crystal, symmetry, theory, result
SrCaHgF₆, Imm2, TM, unit cell volume (18 atoms) 263.8 Å³
Sm₃Re₂O₉, P1̄, DFT (r2SCAN), conventional cell volume (28 atoms) 363.4 Å³
Ni5Al6, Immm, SCAN, cell volume V 271.5 Å³; number of formula units Z 2
NbRu₂Al, P4/mmm, MACE-MPA-0 (machine-learned potential), cell volume 59.78 Å³; number of formula units Z 1